First-principles data

YCo3B (Pm-3m) / DFT-r2SCAN / conventional cell volume 61.95 Å³ / number of formula units Z 1
AlCoLa (No. 14) / DFT-r2SCAN / cell volume V 252.7 Å³ / number of atoms in the cell 12